Task: estimate the DFT-HSE06 result for cesium scandium manganese bromide (CsScMnBr6) (P312).
Answer: cell volume 346.1 Å³ and number of atoms in the cell 9

Task: estimate the DFT-PBE result for intermetallic Li2PdAg (Fm-3m).
Answer: unit cell volume (Z = 4) 233.1 Å³

Task: estimate the r²SCAN+rVV10 result for ordered GeS0.25Te0.75 (Pm).
Answer: cell volume 208.5 Å³ and number of atoms in the cell 8

Task: estimate the PET-MAD-S 1.6 (machine-learned potential) result for PbSiGe2 (P3m1).
Answer: unit cell volume 107.2 Å³ and number of formula units Z 1